Calculated properties

Crystal  Space group  Case  Functional  Result
monoclinic Ca2Mg3Pd2  C2/m  +2% (001) biaxial strain  r2SCAN  density of states within about 0.2 eV of the Fermi level 0.499 states/eV per atom; energy relative to the unstrained cell 4.093 meV/atom; mean in-plane stress, positive in tension 1.324 GPa
orthorhombic CaHg  Cmcm  -  PBEsol  density of states within about 0.2 eV of the Fermi level 0.862 states/eV per atom; mean Fermi velocity 3.971 10⁵ m/s
Ni3Zn3Ga2  Pmmm  -  LDA  density of states within about 0.2 eV of the Fermi level 0.445 states/eV per atom
rhombohedral Ta3Ru2  R-3m  -  MS-B86bl  density of states within about 0.2 eV of the Fermi level 0.944 states/eV per atom